Within HSE06, strontium hafnium selenide (Amm2, #38) is found to have a conventional cell volume (Z = 2) of 283.3 Å³ and a volume per atom of 28.33 Å³.
Cd12Ge17B8O58 (P-4) was studied in r2SCAN+D4, where its conventional cell volume (95 atoms) equals 1046 Å³ and its volume per atom equals 11.01 Å³.
KLi5Bi2 (P3m1, #156) was studied in PBEsol+D3(BJ), where its conventional cell volume equals 187.5 Å³ and its number of atoms in the cell equals 8.
B2 YTl was studied in LDA, where its conventional cell volume equals 50.11 Å³, its number of formula units Z equals 1 and its volume per atom equals 25.06 Å³.
Within HSE06, PbTi2O6 (C2/m, #12) is found to have a conventional cell volume of 214.2 Å³, a number of formula units Z of 2 and a volume per atom of 11.90 Å³.
Ba3MnBi2O9 (P-3m1, #164) was studied in TM, where its conventional cell volume (15 atoms) equals 222.9 Å³.
Within r²SCAN, NbVN2 (Pmc2_1, #26) is found to have a conventional cell volume of 77.76 Å³ and a number of atoms in the cell of 8.
Within PBEsol, SrPbSe2 (P4/mmm, #123) is found to have a conventional cell volume of 116.7 Å³ and a number of atoms in the cell of 4.
Ag2In (Immm) was studied in PET-OMat-S (machine-learned potential), where its conventional cell volume equals 118.0 Å³ and its number of atoms in the cell equals 6.
ZnInSnN3 (C222, #21) was studied in r2SCAN+rVV10, where its conventional cell volume (Z = 4) equals 337.7 Å³.
LaPdSb (F-43m, #216) was studied in LDA, where its conventional cell volume (Z = 4) equals 300.0 Å³.
Within r²SCAN, La2AgZn5 (Cmcm, #63) is found to have a conventional cell volume (32 atoms) of 670.4 Å³.
MgTl2SiTe2Se2 (C2, #5) was studied in LDA, where its conventional cell volume equals 428.0 Å³ and its number of formula units Z equals 2.
Rb4Na2Pd3H6 (C2/m, #12) was studied in r²SCAN, where its conventional cell volume (30 atoms) equals 621.3 Å³.
Within r²SCAN, Ta2V3C4 (C2/m, #12) is found to have a conventional cell volume of 191.5 Å³, a number of atoms in the cell of 18 and a volume per atom of 10.64 Å³.
CaZrIr4 (F-43m, #216) was studied in PBE, where its conventional cell volume (24 atoms) equals 419.5 Å³.
VCoSb (F-43m, #216) was studied in r²SCAN, where its conventional cell volume equals 196.3 Å³ and its number of atoms in the cell equals 12.
Within PBE, D03 Fe3Co is found to have a conventional cell volume of 184.2 Å³ and a number of atoms in the cell of 16.
C17H18O3 (P-1, #2) was studied in r2SCAN+rVV10, where its conventional cell volume (Z = 2) equals 657.4 Å³.
EuFe2Si2 (I4/mmm, #139) was studied in PET-OMat-S (machine-learned potential), where its conventional cell volume (10 atoms) equals 158.4 Å³.
Within r²SCAN, PbHf15O32 (Im-3m, #229) is found to have a conventional cell volume of 1034 Å³ and a number of formula units Z of 2.
Heusler ScNi2Sn (Fm-3m, #225) was studied in PBEsol, where its conventional cell volume equals 235.8 Å³, its number of atoms in the cell equals 16 and its volume per atom equals 14.74 Å³.
LiIrTe2 (R-3m, #166) was studied in HSE06, where its conventional cell volume (hexagonal axes, 12 atoms) equals 277.1 Å³.
Al2Si2O7 (P-1) was studied in r²SCAN, where its conventional cell volume equals 180.8 Å³ and its number of formula units Z equals 2.